Calculations on Na2GeO3 (Cmc21) with r²SCAN yield an E_above_hull of 0.0 meV/atom, an E_coh per atom of 4.37 eV atom⁻¹ and a ρ_calc of 3.36 g/cc. In experiments on Na2GeO3 (Cmc21), the density is 3.31 g/cm³ (295 K).
With r2SCAN+U+rVV10, we obtain for RbNaMnCl4 (P21/m) an E_above_hull of 78 meV/atom and a ρ_calc of 2.60 g/cc.
With r2SCAN+U+rVV10, we obtain for Cs₂TlWCl₆ (Fm-3m) an E_above_hull of 10 meV/atom and a ρ_calc of 4.47 g/cc.
Calculations on K₂LiMnBr₅ (Cmc2₁) with r2SCAN+U+rVV10 yield an E_above_hull of 36 meV/atom and a ρ_calc of 3.42 g/cc.